Formula	Symmetry	Functional	Remark	Result
In(ClO2)3	R32	DFT (r2SCAN)	-	net magnetic moment 0.00 μB/formula unit
SrOsFeO6	P-31m	DFT (r2SCAN)	not the ground state	magnetic moment per formula unit 2.86 μB
KSr3BiO6	No. 15	DFT (r2SCAN)	-	net moment per formula unit 0.00 μB
Ni3Ta7O19	No. 176	DFT (r2SCAN)	the magnetic order is undecided	magnetic moment 3.00 μB/formula unit
Ni3Cd2Sn	Fmm2	DFT (r2SCAN)	-	magnetic moment 0.00 μB/formula unit
VTe2	R3m	DFT (LDA)	other calculations of this phase find no net moment	net magnetic moment 0.56 μB/formula unit
Co2AgCu	No. 99	DFT (PBEsol)	another spin order may be lower	total spin moment per formula unit 3.08 μB
RbAgIn2Zr2F16	No. 2	hybrid DFT (HSE06)	-	magnetic moment per formula unit 0.00 μB